Calculated properties

formula	space group	theory	result
zirconia	No. 29	PBE	unit-cell volume 139.2 Å³; number of formula units Z 4
NiPtCo2	No. 160	PBEsol	unit-cell volume (hexagonal axes, Z = 3) 142.4 Å³